r2SCAN run on orthorhombic Sc₂Pd₇Au₃ [Fmmm] finished: energy above the convex hull = 49 meV per atom, cohesive energy per atom = 4.51 eV/atom, density of states at the Fermi level = 0.31 per eV per atom, Sommerfeld constant without mass enhancement = 8.8 mJ/(mol K²), density ρ = 12.22 g/cm3, energy of formation including the spin-orbit interaction = -0.598 eV/atom
r2SCAN run on hexagonal Sc₅Ni₉Si₇ [P-6] finished: energy above the convex hull = 11 meV per atom, cohesive energy per atom = 5.33 eV/atom, density of states at the Fermi level = 0.32 per eV per atom, Sommerfeld constant without mass enhancement = 16.0 mJ/(mol K²), density ρ = 5.52 g/cm3
r2SCAN run on Pd5Zn2Al [Pbam] finished: energy above the convex hull = 0.0 meV per atom, cohesive energy per atom = 4.03 eV/atom, density of states at the Fermi level = 0.25 per eV per atom, Sommerfeld constant without mass enhancement = 4.80 mJ/(mol K²), density ρ = 10.05 g/cm3
r2SCAN run on RhCu5Au2 [I4/mmm] finished: energy above the convex hull = 30 meV per atom, cohesive energy per atom = 3.98 eV/atom, density of states at the Fermi level = 0.26 per eV per atom, Sommerfeld constant without mass enhancement = 4.88 mJ/(mol K²), density ρ = 12.67 g/cm3, energy of formation including the spin-orbit interaction = -0.016 eV/atom
r2SCAN run on ZrTiAs [Pnma] finished: energy above the convex hull = 0.0 meV per atom, cohesive energy per atom = 5.51 eV/atom, density of states at the Fermi level = 0.63 per eV per atom, Sommerfeld constant without mass enhancement = 4.44 mJ/(mol K²), density ρ = 6.68 g/cm3
r2SCAN run on tetragonal Ba₂RhAgGa [P4/nmm] finished: energy above the convex hull = 76 meV per atom, cohesive energy per atom = 3.47 eV/atom, density of states at the Fermi level = 0.51 per eV per atom, Sommerfeld constant without mass enhancement = 6.00 mJ/(mol K²), density ρ = 5.69 g/cm3
r2SCAN run on V2CrRu3 [Cmmm] finished: energy above the convex hull = 48 meV per atom, cohesive energy per atom = 5.49 eV/atom, density of states at the Fermi level = 0.83 per eV per atom, Sommerfeld constant without mass enhancement = 11.76 mJ/(mol K²), density ρ = 9.43 g/cm3
r2SCAN run on Sc4TeSe2 [Cmcm] finished: energy above the convex hull = 73 meV per atom, cohesive energy per atom = 4.72 eV/atom, density of states at the Fermi level = 0.52 per eV per atom, Sommerfeld constant without mass enhancement = 8.54 mJ/(mol K²), density ρ = 4.97 g/cm3, energy of formation including the spin-orbit interaction = -1.370 eV/atom
r2SCAN run on tetragonal YbRh₂SiP [I4mm] finished: energy above the convex hull = 0.0 meV per atom, cohesive energy per atom = 5.36 eV/atom, density of states at the Fermi level = 0.60 per eV per atom, Sommerfeld constant without mass enhancement = 7.05 mJ/(mol K²), density ρ = 9.27 g/cm3, energy of formation including the spin-orbit interaction = -1.175 eV/atom
r2SCAN run on Ni12B5As [Immm] finished: energy above the convex hull = 53 meV per atom, cohesive energy per atom = 5.21 eV/atom, density of states at the Fermi level = 0.52 per eV per atom, Sommerfeld constant without mass enhancement = 21.8 mJ/(mol K²), density ρ = 8.35 g/cm3
r2SCAN run on orthorhombic Ta₅Co [Cmmm] finished: energy above the convex hull = 96 meV per atom, cohesive energy per atom = 7.42 eV/atom, density of states at the Fermi level = 0.91 per eV per atom, Sommerfeld constant without mass enhancement = 12.90 mJ/(mol K²), density ρ = 15.82 g/cm3, energy of formation including the spin-orbit interaction = -0.002 eV/atom
r2SCAN run on CaRh3SnGe [P-6m2] finished: energy above the convex hull = 44 meV per atom, cohesive energy per atom = 4.90 eV/atom, density of states at the Fermi level = 0.39 per eV per atom, Sommerfeld constant without mass enhancement = 5.58 mJ/(mol K²), density ρ = 8.10 g/cm3, energy of formation including the spin-orbit interaction = -0.642 eV/atom
r2SCAN run on PdCuAg [I4mm] finished: energy above the convex hull = 49 meV per atom, cohesive energy per atom = 3.67 eV/atom, density of states at the Fermi level = 0.29 per eV per atom, Sommerfeld constant without mass enhancement = 2.01 mJ/(mol K²), density ρ = 10.59 g/cm3
r2SCAN+rVV10 run on NiRu3Sb12 [R-3] finished: energy above the convex hull = 37 meV per atom, cohesive energy per atom = 3.84 eV/atom, density of states at the Fermi level = 0.64 per eV per atom, Sommerfeld constant without mass enhancement = 24.2 mJ/(mol K²), density ρ = 7.68 g/cm3, energy of formation including the spin-orbit interaction = -0.178 eV/atom
r2SCAN run on tetragonal MnPt₉In₂ [P4/mmm] finished: energy above the convex hull = 7 meV per atom, cohesive energy per atom = 5.38 eV/atom, density of states at the Fermi level = 0.85 per eV per atom, Sommerfeld constant without mass enhancement = 23.9 mJ/(mol K²), density ρ = 17.9 g/cm3, energy of formation including the spin-orbit interaction = -0.423 eV/atom
r2SCAN run on rhombohedral W₂Cr₃Si [R-3m] finished: energy above the convex hull = 80 meV per atom, cohesive energy per atom = 5.20 eV/atom, density of states at the Fermi level = 0.81 per eV per atom, Sommerfeld constant without mass enhancement = 11.40 mJ/(mol K²), density ρ = 11.87 g/cm3, energy of formation including the spin-orbit interaction = -0.020 eV/atom
r2SCAN run on monoclinic Sr₂Mg₃Ga₂ [C2/m] finished: energy above the convex hull = 52 meV per atom, cohesive energy per atom = 2.34 eV/atom, density of states at the Fermi level = 0.50 per eV per atom, Sommerfeld constant without mass enhancement = 8.26 mJ/(mol K²), density ρ = 3.39 g/cm3
r2SCAN run on monoclinic Co₂Ni₅Rh₄ [C2/m] finished: energy above the convex hull = 38 meV per atom, cohesive energy per atom = 4.93 eV/atom, density of states at the Fermi level = 0.84 per eV per atom, Sommerfeld constant without mass enhancement = 21.8 mJ/(mol K²), density ρ = 10.35 g/cm3
r2SCAN run on hexagonal Zr₃RhAl₃Ge₂ [P-62m] finished: energy above the convex hull = 82 meV per atom, cohesive energy per atom = 5.36 eV/atom, density of states at the Fermi level = 0.58 per eV per atom, Sommerfeld constant without mass enhancement = 12.33 mJ/(mol K²), density ρ = 6.44 g/cm3
r2SCAN run on hexagonal Nb₄GaC₂N [P-6m2] finished: energy above the convex hull = 50 meV per atom, cohesive energy per atom = 6.84 eV/atom, density of states at the Fermi level = 0.43 per eV per atom, Sommerfeld constant without mass enhancement = 8.16 mJ/(mol K²), density ρ = 7.71 g/cm3
r2SCAN run on ThRh [Cmcm] finished: energy above the convex hull = 0.0 meV per atom, cohesive energy per atom = 6.69 eV/atom, density of states at the Fermi level = 0.58 per eV per atom, Sommerfeld constant without mass enhancement = 2.74 mJ/(mol K²), density ρ = 11.99 g/cm3, energy of formation including the spin-orbit interaction = -1.015 eV/atom; vs observed: formation enthalpy = -232.6 kJ/mol (orthorhombic, 298 K)
r2SCAN run on InGa6Sn2 [C2/m] finished: energy above the convex hull = 131 meV per atom, cohesive energy per atom = 2.75 eV/atom, density of states at the Fermi level = 0.36 per eV per atom, Sommerfeld constant without mass enhancement = 7.56 mJ/(mol K²), density ρ = 6.17 g/cm3, energy of formation including the spin-orbit interaction = 0.132 eV/atom
r2SCAN+rVV10 run on KOs2O8 [P-1] finished: energy above the convex hull = 13 meV per atom, cohesive energy per atom = 4.94 eV/atom, density of states at the Fermi level = 0.35 per eV per atom, Sommerfeld constant without mass enhancement = 8.9 mJ/(mol K²), density ρ = 5.31 g/cm3, energy of formation including the spin-orbit interaction = -1.219 eV/atom
r2SCAN run on tetragonal VFe₄Pt₅ [P4/mmm] finished: energy above the convex hull = 33 meV per atom, cohesive energy per atom = 5.57 eV/atom, density of states at the Fermi level = 0.62 per eV per atom, Sommerfeld constant without mass enhancement = 14.7 mJ/(mol K²), density ρ = 14.91 g/cm3, energy of formation including the spin-orbit interaction = -0.387 eV/atom